r2SCAN+rVV10 gives Se5 Sn1 (space group #12) a total magnetic moment per formula unit of 0.00 μB.

r2SCAN+rVV10 predicts that I4 Mg1 Pb1 (space group #10) has a total magnetic moment per formula unit of 0.00 μB.

LDA predicts that S2 Se2 Sn1 V1 (space group #6) (remark: another spin order may be lower) has a total magnetic moment per formula unit of 0.55 μB.

r2SCAN+rVV10 gives La3MgBi5 (space group P63/mcm) a total magnetic moment per formula unit of 0.00 μB.

rev-vdW-DF2 gives Hf1 Te4 V1 (space group #10) a total magnetic moment per formula unit of 1.36 μB.

r2SCAN predicts that Au2 Be1 Ga1 Pb1 (space group #129) has a total magnetic moment per formula unit of 0.00 μB.

PBEsol gives Co3 Cu3 Pt2 (space group #99) a total magnetic moment per formula unit of 5.75 μB.

PBEsol gives Cl6 Mn1 Tl1 V1 (space group #149) (remark: another spin order may be lower) a total magnetic moment per formula unit of 7.00 μB.

r2SCAN+rVV10 predicts that CaZnBi2 (space group I4/mmm) has a total magnetic moment per formula unit of 0.00 μB.

PBE gives Ni3 Si2 Yb1 (space group #191) a total magnetic moment per formula unit of 0.00 μB.

LDA gives Sc2Co4SnGe (space group P4/nmm) (remark: another spin order may be lower) a total magnetic moment per formula unit of 1.93 μB.

r2SCAN+rVV10 predicts that Ac1 I5 La1 (space group #11) has a total magnetic moment per formula unit of 0.00 μB.

PBE+U gives F7 In1 K2 Ni1 (space group #46) a total magnetic moment per formula unit of 0.00 μB.

r2SCAN predicts that CaPb2O3 (space group Pnma) has a total magnetic moment per formula unit of 0.00 μB.

TM gives Heusler FeCo2In (space group Fm-3m) a total magnetic moment per formula unit of 5.11 μB.

r2SCAN+rVV10 gives Ba4 N2 O2 Zn1 (space group #139) a total magnetic moment per formula unit of 0.00 μB.

r2SCAN+rVV10 predicts that B2 Os1 Ta2 (space group #128) has a total magnetic moment per formula unit of 0.00 μB.

r2SCAN+rVV10 predicts that Mg2TeSe (space group I-42d) has a total magnetic moment per formula unit of 0.00 μB.

PBEsol+SOC gives Ca1 Ir1 O6 Pt1 (space group #149) (remark: another spin order may be lower) a total magnetic moment per formula unit of 2.12 μB.

HSE06 gives In2AlN3 (space group Cmc21) a total magnetic moment per formula unit of 0.00 μB.

PBE predicts that L12 MgPt₃ has a total magnetic moment per formula unit of 0.00 μB.

r2SCAN predicts that O4 Tl1 V1 Zn1 (space group #146) has a total magnetic moment per formula unit of 0.00 μB.

HSE06 gives Hf1 O6 Ta1 V2 (space group #146) (remark: another spin order may be lower) a total magnetic moment per formula unit of 1.0 μB.

r2SCAN gives Co1 Ni3 (space group #194) a total magnetic moment per formula unit of 4.20 μB.

MS1 predicts that Tl2NiBr5 (space group I4mm) has a total magnetic moment per formula unit of 1.00 μB.

r2SCAN gives HfBe3B2 (space group P6/mmm) a total magnetic moment per formula unit of 0.00 μB.

PBEsol predicts that NaLi3BaTe3 (space group Pmm2) has a total magnetic moment per formula unit of 0.00 μB.

r2SCAN+U predicts that trititanium pentoxide (space group #12) has a total magnetic moment per formula unit of 0.00 μB.

r2SCAN gives Mo1 P8 (space group #12) a total magnetic moment per formula unit of 0.00 μB.

r2SCAN predicts that Cu1 Ni2 Zn1 (space group #12) (remark: another spin order may be lower) has a total magnetic moment per formula unit of 0.52 μB.

r2SCAN gives Cd1 Se2 Zn1 (space group #115) a total magnetic moment per formula unit of 0.00 μB.

PBEsol gives Cd2 Ni1 Se4 Zn1 (space group #6) (remark: another spin order may be lower) a total magnetic moment per formula unit of 1.83 μB.